La$_{0.47}$Al$_{0.28}$Hf$_{0.25}$O$_{0.746}$N$_{0.586}$ glass; r²SCAN+rVV10 (remark: a learned potential made the glass); vibrational entropy S$_{vib}$ at 300 K 2.63 k_B per atom; zero-point energy (ZPE) 64.5 meV per atom
amorphous Zr56Ba44 oxide; r²SCAN+rVV10 (remark: a learned potential made the glass); vibrational entropy S$_{vib}$ at 300 K 2.93 k_B per atom; zero-point energy (ZPE) 56.9 meV per atom
B$_{0.53}$Mg$_{0.47}$O$_{0.784}$N$_{0.32}$ glass; r²SCAN+rVV10 (remark: a learned potential made the glass); vibrational entropy S$_{vib}$ at 300 K 1.60 k_B per atom; zero-point energy (ZPE) 108 meV per atom
Si$_{83}$N$_{10}$H$_7$ glass (2.191 g/cm3); r²SCAN+rVV10 (remark: a learned potential made the glass); vibrational entropy S$_{vib}$ at 300 K 2.24 k_B per atom; zero-point energy (ZPE) 74.4 meV per atom
Hf$_{0.51}$Y$_{0.28}$Al$_{0.21}$O$_{0.753}$N$_{0.668}$ glass; r²SCAN+rVV10 (remark: a learned potential made the glass); vibrational entropy S$_{vib}$ at 300 K 2.39 k_B per atom; zero-point energy (ZPE) 69.7 meV per atom
amorphous Ga89Sn11 oxide; r²SCAN+rVV10 (remark: a learned potential made the glass); vibrational entropy S$_{vib}$ at 300 K 2.29 k_B per atom; zero-point energy (ZPE) 71.3 meV per atom
Si$_{68}$H$_{20}$N$_{12}$ glass (2.154 g/cm3); r²SCAN+rVV10 (remark: a learned potential made the glass); vibrational entropy S$_{vib}$ at 300 K 1.90 k_B per atom; zero-point energy (ZPE) 101 meV per atom
non-crystalline Fe$_{39}$Co$_{25}$P$_{20}$B$_{16}$; DFT-r2SCAN (remark: a learned potential made the glass); vibrational entropy S$_{vib}$ at 300 K 2.91 k_B per atom; zero-point energy (ZPE) 51.5 meV per atom
amorphous In55Zn24Zr21 oxide; r²SCAN+rVV10 (remark: a learned potential made the glass); vibrational entropy S$_{vib}$ at 300 K 2.68 k_B per atom; zero-point energy (ZPE) 60.6 meV per atom
C$_{84}$H$_{16}$ glass (2.665 g/cm3); r²SCAN+rVV10 (remark: a learned potential made the glass; the glass is under strong stress); vibrational entropy S$_{vib}$ at 300 K 0.494 k_B per atom; zero-point energy (ZPE) 195 meV per atom
As$_{33}$Sb$_{32}$Te$_{35}$ glass; r²SCAN+rVV10 (remark: a learned potential made the glass); vibrational entropy S$_{vib}$ at 300 K 5.57 k_B per atom; zero-point energy (ZPE) 20.6 meV per atom
amorphous Sb27As17Si12Se44; r²SCAN+rVV10 (remark: a learned potential made the glass); vibrational entropy S$_{vib}$ at 300 K 4.86 k_B per atom; zero-point energy (ZPE) 28.9 meV per atom
amorphous Hf61Nb39 oxide; r²SCAN+rVV10 (remark: a learned potential made the glass); vibrational entropy S$_{vib}$ at 300 K 2.38 k_B per atom; zero-point energy (ZPE) 69.7 meV per atom
non-crystalline Ti$_{58}$Ca$_{24}$Si$_{12}$W$_6$; DFT-r2SCAN (remark: a learned potential made the glass; the alloy has partly unmixed); vibrational entropy S$_{vib}$ at 300 K 3.90 k_B per atom; zero-point energy (ZPE) 33.6 meV per atom
68.7HfO$_2$-22.7La$_2$O$_3$-8.6SiO$_2$ glass (mol%); r²SCAN+rVV10 (remark: a learned potential made the glass); vibrational entropy S$_{vib}$ at 300 K 2.68 k_B per atom; zero-point energy (ZPE) 63.6 meV per atom
Ge$_{19}$Se$_{49}$S$_{32}$ glass; r²SCAN+rVV10 (remark: a learned potential made the glass); vibrational entropy S$_{vib}$ at 300 K 4.52 k_B per atom; zero-point energy (ZPE) 33.5 meV per atom